crystal & symmetry & system & method & remark & result \\
\hline
Sr2Rh2ZnGa & Ibam & - & r2SCAN & - & electronic density of states at the Fermi level N(EF) 0.35 per eV per atom \\
alpha-stannous sulfide & Pnma, orthorhombic & point defect Ca_Sn, substitution level 1/16 & BLYP & doubtful: it includes the strain energy of another functional's geometry & substitution energy E_sub -3.23 eV \\
Al2Ga5Zn4 & Immm, orthorhombic & - & r2SCAN & - & main component Vzz of the EFG tensor at Al -0.24 ×10²¹ V/m²; electric field gradient asymmetry η at the aluminum nucleus 0.96; size of the Al NMR quadrupolar coupling CQ 0.836 MHz; maximum aluminum nuclear quadrupole resonance (NQR) frequency 0.223 MHz \\
B2AsP & P-4m2, tetragonal & point defect H_i & HSE06 & - & transition level ε(1+/0) measured from the VBM 0.70 eV; transition level ε(1+/0) measured down from the CBM 1.11 eV; transition level ε(0/1-) measured from the VBM 1.51 eV; transition level ε(0/1-) measured down from the CBM 0.29 eV \\
Sr2Mg2Ga & C2/c & - & r2SCAN & - & elastic constant C44 20.8 GPa; elastic constant C55 23.3 GPa; elastic constant C66 14.1 GPa; elastic constant C15 -7.1 GPa; elastic constant C25 4.2 GPa; elastic constant C35 -1.8 GPa \\
ZrThBa2O6 & P2_1/c, monoclinic & - & HSE06 & - & theoretical band gap 5.44 eV \\
Sr4SbAsO & I4mm, tetragonal & - & r2SCAN+SOC & - & intrinsic a-axis thermopower at 900 K -272 μV K⁻¹; intrinsic Seebeck coefficient along the c axis at 900 K -657 μV K⁻¹ \\
SnSrBa2Se4 & P2/m, monoclinic & - & r2SCAN+rVV10 & - & elastic constant C11 77.0 GPa; elastic constant C12 24.3 GPa; elastic constant C13 35.0 GPa; elastic constant C22 75.4 GPa; elastic constant C23 34.1 GPa; elastic constant C33 67.2 GPa \\
V5Ru3 & P4/mmm & - & r2SCAN & - & density of states within about 0.2 eV of the Fermi energy 1.042 states/eV per atom; Voigt–Reuss–Hill shear modulus 100.3 GPa; Young's modulus (Voigt–Reuss–Hill average) 266.2 GPa; c11 396.2 GPa; c12 210.5 GPa; c13 168.2 GPa \\
Ba2Mg3In & R-3m & - & r2SCAN+SOC & - & theoretical band gap 0.00 eV \\
HgSr2As2 & Cmc2_1, orthorhombic & - & derived from AMSET without the carriers' screening of phonons (r2SCAN's bands fitted to HSE06's, with spin-orbit coupling), and from the phonons' Boltzmann equation (r2SCAN+rVV10) & - & p-type zT_max at 600 K with κ_lat extrapolated from 300 K 0.46 \\
Zn3Ag2Sc3 & P-62m, hexagonal & - & r2SCAN & - & main component Vzz of the EFG tensor at Sc 2.43 ×10²¹ V/m²; electric field gradient asymmetry η at the scandium nucleus 0.39; size of the Sc NMR quadrupolar coupling CQ 12.9 MHz; maximum scandium nuclear quadrupole resonance (NQR) frequency 2.73 MHz; main component Vzz of the EFG tensor at Ag 4.69 ×10²¹ V/m²; electric field gradient asymmetry η at the silver nucleus 0.00 \\
Cu4Lu3Ge4 & Immm, orthorhombic & - & r2SCAN & - & average imaginary part of the interband relative permittivity (800–2500 nm) 19 \\
KAg2GeF8 & P-1 & - & HSE06 & - & theoretical minimum direct energy gap 1.39 eV \\
InRhPr & P-62m, hexagonal & - & r2SCAN & - & main component Vzz of the EFG tensor at In 3.05 ×10²¹ V/m²; electric field gradient asymmetry η at the indium nucleus 0.24; size of the In NMR quadrupolar coupling CQ 57.0 MHz; maximum indium nuclear quadrupole resonance (NQR) frequency 9.45 MHz \\
Hf4VN4 & I4/m & - & r2SCAN & - & average on-site plus induced spin moment μs per V 1.22 μ_B \\